rock-salt CZr in Fm-3m, external pressure of 3 GPa / PBEsol / calculated band gap 0.0 eV
LaLuO6Sc2 in P-3m1 / r2SCAN / calculated band gap 3.5 eV